Computed values

O7 Pb2 Rb2 Ti2 (P-3m1, No. 164) / r2SCAN+SOC / VB spin splitting 0.00 meV / k-linear spin-splitting coefficient of the valence band 0.00 eV Å / spin-orbit-induced spin splitting in the conduction band 0.00 meV / spin-splitting strength α in the conduction band 0.00 eV Å
La1 O6 Sb1 Zr1 (P312, No. 149) / r2SCAN+SOC / VB spin splitting 14 meV / k-linear spin-splitting coefficient of the valence band 0.13 eV Å / spin-orbit-induced spin splitting in the conduction band 0.00 meV
C14H12BrNO4 (C2, No. 5) / r2SCAN+SOC / VB spin splitting 0.00 meV / spin-orbit-induced spin splitting in the conduction band 0.00 meV
Br1 H1 Na2 S1 (P21/m, No. 11) / r2SCAN+SOC / VB spin splitting 0.00 meV / k-linear spin-splitting coefficient of the valence band 0.00 eV Å / spin-orbit-induced spin splitting in the conduction band 0.00 meV / spin-splitting strength α in the conduction band 0.00 eV Å